Simulation summary

1. Ca2AlRhO5 (Cmc21): r2SCAN meta-GGA (remark: signs depend on the cell's orientation) second-harmonic coefficient (d32) 3.52 pm/V, second-harmonic coefficient (d31) -2.30 pm/V, second-harmonic coefficient (d33) 0.29 pm/V
2. CoSiF6 (cobalt silicofluoride) (R-3): r2SCAN+U elastic constant (C11) 77.7 GPa, elastic constant (C12) -9.9 GPa, elastic constant (C13) 34.9 GPa, elastic constant (C33) 114 GPa, elastic constant (C44) 60.9 GPa, elastic constant (C14) -26.9 GPa